Calculated properties

PBEsol+DMFT predicts that Cu<sub>3</sub>Al<sub>5</sub>Pt<sub>4</sub>Ta<sub>2</sub>Ti<sub>2</sub> (Fmm2) has an electronic heat capacity coefficient γ of 28.77 mJ/(mol K²).
PBEsol+DMFT predicts that ordered TaVGe<sub>0.5</sub>Si<sub>0.5</sub> (P4mm) has an electronic heat capacity coefficient γ of 3.924 mJ/(mol K²).